DFT results

| Formula | Space group | Case | Method | Remark | Result |
|---|---|---|---|---|---|
| La$_{3}$Ir$_{2}$B$_{2}$N$_{3}$ | I4/mmm | - | PBEsol + spin-orbit coupling | - | superconducting energy gap 0.028 meV; superconducting London penetration depth 83 nm; SC coherence length (ξ) 2400 nm; phonon-enhanced Sommerfeld coefficient 7.7 mJ/(K² mol of formula units); N_↑(E$_{F}$) + N_↓(E$_{F}$) 0.24 per eV per atom; free-carrier plasma frequency 2.8 eV |
| C_Si substitutional impurity at the IrSi(001)∥Si(111) interface | - | at a coverage of 1.3 × 10¹⁴ atoms cm⁻² | hybrid DFT (HSE06) | another sort of site lies lower; the contact is strongly strained; an idealized interface; the same calculation in r2SCAN failed its lab check | ΔE vs. main interface site (Si site, Si interior) 0.68 eV; energy for Si-site substitution in the third atomic layer of Si with respect to the main interfacial site 0.43 eV; ΔE vs. main interface site (Si site, atomic layer 1 of Si) 0.00 eV; dopant energy on the Si sublattice deep inside IrSi, relative to the primary interface site 3.44 eV |